RaPd(IO3)4 (space group P1, triclinic) / DFT-r2SCAN / shortest I–O distance: 1.80 angstrom / shortest Pd–O distance: 2.00 angstrom / shortest Ra–O distance: 2.81 angstrom